Mn3Ti9CN2 (P-3m1) by optPBE-vdW (remark: another spin order may be lower) → magnetic moment per formula unit 7.16 μB